Computed values

Calculations on LiMgP (R3̄m) with PET-OMAD-S (machine-learned potential) yield a cell volume (hexagonal axes) of 322.7 Å³, a number of atoms in the cell of 18 and a volume per atom of 17.93 Å³.
Calculations on RbLi₄F₅ (I4₁/amd) with r²SCAN0 yield a cell volume of 425.2 Å³ and a number of atoms in the cell of 40.
With DFT-r2SCAN, we obtain for RbAg3Te2 (P-3m1) a cell volume of 219.5 Å³ and a number of formula units Z of 1.
With PET-OMAD-S (machine-learned potential), we obtain for antifluorite Na₂Se (Fm3̄m) a cell volume (12 atoms) of 312.0 Å³ and a volume per atom of 26.00 Å³.
With DFT-PBEsol, we obtain for body-centered cubic La a cell volume (2 atoms) of 69.91 Å³.
Calculations on NiZnGa (P4₂/mmc) with DFT-HSE06 yield a cell volume (Z = 2) of 89.73 Å³.
With DFT-HSE06, we obtain for V4AuAlB2 (P-6m2) a cell volume (Z = 1) of 99.46 Å³.
Calculations on B2 FeCo (Pm-3m) with EAM (force field) yield a cell volume of 22.75 Å³ and a number of formula units Z of 1.
Calculations on Ta₆IrRh (Pm3̄) with DFT-HSE06 yield a cell volume of 135.3 Å³, a number of formula units Z of 1 and a volume per atom of 16.91 Å³.
Calculations on CaMg₂AsP (P3m1) with DFT-r2SCAN yield a cell volume of 112.0 Å³ and a number of atoms in the cell of 5.
Calculations on Sn₁₁SiO₂₄ (Cmmm) with DFT-HSE06 yield a cell volume of 838.1 Å³ and a number of atoms in the cell of 72.
Calculations on In₃PAs₂ (C2) with DFT (LDA) yield a cell volume (Z = 4) of 631.3 Å³.
Calculations on HgInGaS₄ (I4̄) with DFT-r2SCAN yield a cell volume of 348.2 Å³ and a number of atoms in the cell of 14.
With DFT-PBEsol, we obtain for CuZn₂As₂O₈ (P1̄) a cell volume of 157.5 Å³, a number of formula units Z of 1 and a volume per atom of 12.11 Å³.
With PBE+D3(BJ), we obtain for InGaTe₂ (P6₃mc) a cell volume of 262.2 Å³ and a number of formula units Z of 2.
With r²SCAN+rVV10, we obtain for RbPt4Sb2 (C2/m) a cell volume (14 atoms) of 318.2 Å³.
With DFT-PBE, we obtain for FeOCl (Pmmn) a cell volume (Z = 2) of 111.2 Å³.
With Stillinger-Weber (force field), we obtain for Zn3CdSe4 (Amm2) a cell volume of 422.2 Å³ and a number of atoms in the cell of 16.
With r²SCAN+rVV10, we obtain for Na₂Sn₃ON₂ (Cm) a cell volume of 304.8 Å³ and a number of formula units Z of 2.
With DFT-PBEsol, we obtain for LaRuOsSi₂ (I4̄m2) a cell volume of 174.4 Å³ and a number of atoms in the cell of 10.
With rSCAN, we obtain for Li7AgO4 (P-43m) a cell volume of 113.0 Å³, a number of formula units Z of 1 and a volume per atom of 9.416 Å³.
Calculations on L12 Au₃Cu with DFT-PBEsol yield a cell volume of 63.82 Å³ and a number of formula units Z of 1.
Calculations on Na6CrO4(O2)2 (P21/m) with DFT-HSE06 yield a cell volume of 430.5 Å³ and a number of formula units Z of 2.
Calculations on B-Ta₂O₅ with DFT-HSE06 yield a cell volume (28 atoms) of 336.5 Å³.